Calculated properties

formula	space group	system	observed	theory	remark	result
Nb1 O4 V1(010) slab	C2/c	film 10.0 angstroms in thickness	-	HSE06 hybrid DFT	-	largest single-site spin moment (m_max) 1.628 μ_B
Ge2 La3 Ni4 Si2	Immm	-	-	r2SCAN meta-GGA	-	g(EF) 0.74 per eV per atom
In1 K1 P2 S7	C2	-	-	r2SCAN meta-GGA	-	average atomic basin volume of potassium from Bader analysis 24.2 Å^3; average atomic basin volume of indium from Bader analysis 15.3 Å^3; average atomic basin volume of phosphorus from Bader analysis 10.3 Å^3; average atomic basin volume of sulfur from Bader analysis 31.4 Å^3
Ge1 Zr1	Cmcm	-	-	DFT-LDA	-	DOS near EF (about ±0.2 eV) 0.319 states/eV per atom; mean Fermi velocity ⟨vF⟩ 4.406 10⁵ m/s
rhombohedral GeTe	-	B_{Ge}	-	r2SCAN+rVV10 with HSE06 band edges	-	unpaired-spin count for q = +1 0.00; unpaired-spin count for q = 0 1; unpaired-spin count for q = -1 0.00
Ca2 O7 Sb2	Fd-3m	temp. 300 K	-	r2SCAN meta-GGA	-	lattice thermal conductivity 11 W/(m·K); isotopically pure lattice thermal conductivity 11 W/(m·K); lattice thermal conductivity κL for 100 nm grains 6.5 W/(m·K); lattice heat diffusivity 4.6 mm²/s; CV/V 2.49 MJ/(m³ K); heat-capacity-weighted anharmonic phonon linewidth as a percentage of frequency 1.2
HfP2O7	P21/c	-	-	r2SCAN meta-GGA	-	energy separation between the two highest valence bands 0.00 eV
Co4 Nb1 Ni1	F-43m	-	-	PET-OMat-S (machine-learned potential)	-	lowest zone-center optical phonon frequency (negative if imaginary) 79.02 cm-1
YAl3Se6	P-1	-	-	r2SCAN+rVV10	-	magnetization M 0.0 μ_B/atom
O4 Sr2 V1	I4/mmm	start: r²SCAN	-	spin-polarised G0W0 from r2SCAN (with PBEsol+U's spin-orbit coupling added)	-	conduction band edge spin splitting (r2SCAN+G0W0 with SOC) 0.00 eV; E(lowest empty d) − E_CBM (G₀W₀/r²SCAN + SOC) 0.00 eV
Co5 Ir1	Cmmm	-	-	r2SCAN + SOC	-	spin magnetization μ₀M 1.76 T
Hf7 In4 Nb1	Cm	-	-	r2SCAN meta-GGA	-	cell volume per atom 21 Å^3/atom
film of I4_1/amd gadolinium vanadate (100) on Fm-3m lead telluride (110)	-	-	-	r2SCAN+rVV10 with HSE06 band edges	4f levels left out	valence band offset ΔEv (positive if lower in PbTe) -3.73 eV
Na2 Pu1 S3	C2/m	-	-	r2SCAN meta-GGA	-	Pu spin moment magnitude (with SOC) 3.83 μ_B; net spin moment μS from a spin-orbit calculation 3.86 μB per formula unit
film of F-43m indium phosphide (110) on P6_3mc indium nitride (11-20)	-	-	-	r2SCAN+rVV10 with HSE06 band edges	-	valence band offset ΔEv (positive if lower in InN) 0.85 eV; conduction band offset ΔEc (positive if lower in InN) 1.55 eV
Mg1 O4 Se1	I-4	-	-	DFT-LDA	doubtful	hole effective mass mh* harmonically averaged over directions 8.295 mₑ
Ca1 Ra1 Sn1	Pnma	-	-	r2SCAN meta-GGA	-	E above hull 0.0 meV atom⁻¹; cohesive energy per atom 3.01 eV atom⁻¹; crystal density 5.32 g/cc; DFT+SOC formation energy -0.749 eV atom⁻¹
Ba2AlTaO6	Fm-3m	temperature: 300, mass of: Ba, mass: 87.6	-	Boltzmann equation in r2SCAN, with Ba's mass set to 87.6	-	average lattice thermal conductivity at 300 K (BTE, r2SCAN) with the atomic mass of one element changed 8.09 W/(m·K); phonon thermal conductivity κph in the highest-κ direction at 300 K, from the Boltzmann equation with r2SCAN and a modified mass for one element 8.09 W/(m·K); r2SCAN BTE phonon thermal conductivity κph in the direction of poorest heat conduction at 300 K, with one element assigned a different mass 8.09 W/(m·K); lattice thermal conductivity anisotropy κ_max/κ_min at 300 K with one element's mass changed (BTE, r2SCAN) 1.00; isotopically pure average lattice thermal conductivity at 300 K (r2SCAN, BTE, one element's mass changed) 8.11 W/(m·K); mean relative phonon linewidth at 300 K (BTE, r2SCAN, one element's mass changed) 1.80 %
Cu1 Mg1 Mn1 Rh1	I-4m2	-	-	r2SCAN meta-GGA	-	abs(CQ) for Mn 10.7 MHz; highest Mn NQR frequency 3.22 MHz; principal component of the electric field gradient at the rhodium site 2.89 ×10²¹ V/m²; η of the EFG at Rh 0.00; principal component of the electric field gradient at the copper site 2.55 ×10²¹ V/m²; η of the EFG at Cu 0.00
Mn1 Ru1 Sn4	I4/mcm	-	-	r2SCAN meta-GGA	-	Mn spin moment magnitude (with SOC) 4.04 μ_B
ordered Mg0.5Cd0.5SnAs2	I-4	H_{i}	-	a hydrogen-like model (on r2SCAN+rVV10's band mass)	a hydrogen-like estimate	deepest defect level measured from the nearest band edge 0.01 eV; donor depth below Ec 0.01 eV
HP-Bi2O3	-	(10-10)-plane biaxial strain: +1.6%	unstrained Bi2O3 (α (bismite), P21/c): density 9.371 g/cm³ (X-ray)	r2SCAN meta-GGA	-	c-axis length 6.184 Å; crystal density 9.398 g/cc; avg. NN distance rNN 2.119 Å; d_min(Bi–first shell) 2.109 Å; maximum first-shell Bi–neighbour separation r_max 2.454 Å; lattice strain perpendicular to the (10-10) planes -0.596 %
Au2 Mn1 Pd5	I4/mmm	-	-	r2SCAN meta-GGA	-	DOS(EF) (with SOC) 0.59 per eV per atom
Ag5 Li5 Mg2(311) slab	C2/m	-	-	r2SCAN meta-GGA	-	electron work function 3.8 eV